r2SCAN+rVV10 run on Ca3 P6 Pu1 Th2 (C2/m, #12) finished: magnetic moment per formula unit = 0.00 μB
r²SCAN run on trigonal chromium(III) sulfide finished: net magnetic moment = 1.5 μB/formula unit
r2SCAN+rVV10 run on Ba1 P4 Ru4 (Cmmm, #65) finished: magnetic moment per formula unit = 0.00 μB
r2SCAN+rVV10 run on O6 Ru1 Sr2 Zr1 (I4/m, #87) (remark: another spin order may be lower) finished: total magnetic moment = 2.0 μB per formula unit
r2SCAN+rVV10 run on platinum manganese (Pmma, #51) finished: magnetic moment = 0.00 μB per formula unit
r²SCAN run on Mg2 Ni1 O3 (P-3m1, #164) finished: net magnetic moment = 2.00 μB per formula unit
GGA-PBEsol run on Mo1 Se6 Y3 (R-3, #148) (remark: doubtful; another spin order may be lower) finished: total magnetic moment = 2.39 μB/formula unit
r²SCAN run on Al1 Hf1 Mn2 (Fm-3m, #225) finished: magnetic moment = 5.39 μB/formula unit
DFT-LDA run on Al4 Co1 Cu1 O8 (F-43m, #216) (remark: another spin order may be lower) finished: net magnetic moment = 3.35 μB per formula unit
AM05 run on Al1 Cu3 Fe1 Pd3 (P-4m2, #115) (remark: another spin order may be lower) finished: total spin moment per formula unit = 3.65 μB
WC run on Co5 Ni3 Ru2 (P3m1, #156) (remark: another spin order may be lower) finished: magnetic moment = 9.22 μB/formula unit
r²SCAN run on In2 K2 O6 Pb1 (C2/m, #12) finished: total spin moment = 0.00 μB per formula unit
r2SCAN+rVV10 run on NaCuTe (P4/nmm) finished: total magnetic moment = 0.00 μB per formula unit
r2SCAN+rVV10 run on potassium tetrabromozincate (P2_1/m, #11) finished: net moment per formula unit = 0.00 μB
r2SCAN+rVV10 run on In1 O8 Rb1 W2 (P2/c, #13) finished: total spin moment per formula unit = 0.00 μB
GGA-PBE run on AgBaGdTe3 (Cmcm) finished: net moment = 0.00 μB/formula unit
r2SCAN+U run on perovskite InCrO3 finished: total spin moment = 0.00 μB per formula unit
HSE run on Lu2 O8 Ti1 U1 (I-4, #82) finished: net moment m per formula unit = 0.00 Bohr magnetons
GGA-PBE run on L12 MnNi3 finished: total spin moment = 4.60 μB per formula unit
HSEsol run on gallium tantalate (I4_1md, #109) finished: magnetic moment = 0.00 μB/formula unit
PBE+U run on Co5 O8 Zn1 (F-43m, #216) (remark: another spin order may be lower) finished: net moment per formula unit = 3.00 μB
PBEsol+SOC run on Fe2 Ni3 (C2/m, #12) finished: magnetic moment per formula unit = 7.20 μB
optPBE-vdW run on Co1 Nb4 Ni1 W2 (R-3m, #166) (remark: another spin order may be lower) finished: magnetic moment per formula unit = 0.82 μB
r²SCAN run on CeFeCo (Imma) finished: total spin moment = 2.12 μB/formula unit
r²SCAN run on B2 Nb1 W1 (Amm2, #38) finished: magnetic moment per formula unit = 0.00 μB
r²SCAN run on Ca3 Ge4 La1 (Pmm2, #25) finished: net moment m per formula unit = 0.38 Bohr magnetons
r²SCAN run on Ruddlesden–Popper Sr3V2O7 (I4/mmm) (remark: the magnetic order is undecided) finished: total magnetic moment = 2.00 μB per formula unit
r²SCAN run on PbTm2S4 (Pnma) (remark: 4f moments left out) finished: magnetic moment = 0.00 μB per formula unit
r2SCAN+U run on F6 K2 Mn1 Zn1 (P4/mmm, #123) (remark: the magnetic order is undecided) finished: total magnetic moment = 0.00 μB per formula unit
HSE run on NpSbTe (P4/nmm) (remark: other calculations of this phase find no net moment) finished: magnetic moment = 3.81 μB/formula unit
r2SCAN+U run on Ag4Cu3F10 (Immm) finished: net moment = 0.00 μB/formula unit
r²SCAN run on HoZrSb (I4/mmm) (remark: 4f moments left out; the magnetic order is undecided) finished: total spin moment per formula unit = 0.2 μB